Calculated properties

DFT (PBEsol) gives Ga₂InAsS₃ in Cm, monoclinic a volume of the conventional unit cell (Z = 2) of 329.9 Å³.
DFT (PBEsol) predicts that InGaSSe in Pmn2₁, orthorhombic has a volume of the conventional unit cell (8 atoms) of 182.2 Å³.
r2SCAN meta-GGA predicts that cerium zirconium oxide (Ce₃ZrO₈) in Pm3̄m, cubic has a volume of the conventional unit cell of 153.3 Å³ and a number of atoms in the cell of 12.
DFT (PBEsol) predicts that InGaPAs in Pm, monoclinic has a volume of the conventional unit cell of 287.5 Å³ and a number of formula units Z of 3.